First-principles data

| crystal | space group | functional | result |
|---|---|---|---|
| HfTaAl2 | Cmmm | MS1 | volume of the unit cell 138.8 Å³; number of atoms in the cell 8; volume per atom 17.35 Å³ |
| Li6Ca2SnS6 | R-3 | r2SCAN meta-GGA | volume of the conventional unit cell (hexagonal axes) 849.2 Å³; number of atoms in the cell 45 |
| ZnAl2O4 spinel | Fd-3m | PET-MAD-S 1.6 (machine-learned potential) | cell volume V 527.1 Å³; number of atoms in the cell 56 |
| CoGaAl2 | Cmcm | MACE-MPA-0 (machine-learned potential) | unit-cell volume 225.3 Å³; number of formula units Z 4; volume per atom 14.08 Å³ |
| TaWIr3Co3 | Amm2 | DFT (PBEsol) | cell volume 209.7 Å³; number of formula units Z 2; volume per atom 13.11 Å³ |
| NbVO4 | I41md | r2SCAN meta-GGA | cell volume (24 atoms) 264.2 Å³; volume per atom 11.01 Å³ |
| Cd2ZnSe3 | Imm2 | r²SCAN+rVV10 | unit cell volume (12 atoms) 314.9 Å³; volume per atom 26.24 Å³ |
| monoclinic CrCl3 | - | r2SCAN meta-GGA | volume of the conventional unit cell (Z = 4) 376.0 Å³ |